* titanium orthosilicate (#216): rigid-ion Morse (force field) (remark: without LO-TO splitting) maximum zone-center phonon frequency (no LO-TO splitting) 1057 cm-1
* Ru$_3$Al$_2$Si (#123), in the unit cell of Co$_3$Al$_2$Si: r²SCAN (remark: without LO-TO splitting) maximum zone-center phonon frequency (no LO-TO splitting) 471 cm-1
* Sr$_4$HfGe$_3$O$_{12}$ (#2), in the unit cell of Ca$_4$HfGe$_3$O$_{12}$: r²SCAN (remark: without LO-TO splitting) maximum zone-center phonon frequency (no LO-TO splitting) 938 cm-1
* LiNbWO$_6$ (#1): r2SCANh (remark: without LO-TO splitting) maximum zone-center phonon frequency (no LO-TO splitting) 892 cm-1
* CaFe2O4-type strontium indate, -3% (010) biaxial strain: GGA-PBEsol (remark: without LO-TO splitting) maximum zone-center phonon frequency (no LO-TO splitting) 616 cm-1
* CuPSe (#62): r²SCAN (remark: without LO-TO splitting) maximum zone-center phonon frequency (no LO-TO splitting) 416 cm-1
* B3 beryllium sulphide: r²SCAN (remark: without LO-TO splitting) maximum zone-center phonon frequency (no LO-TO splitting) 564 cm-1
* Zr2NiSb (Amm2): MACE-MPA-0 (machine-learned potential) (remark: without LO-TO splitting) maximum zone-center phonon frequency (no LO-TO splitting) 212 cm-1